DFT results

Formula, Space group, System, Method, Mean isomer shift δ with respect to a source in SmPd3 [mm/s]
Gd5Rh3, "P63/mcm, no. 193", Mössbauer hyperfine parameters of 155Gd, DFT (r2SCAN), 0.00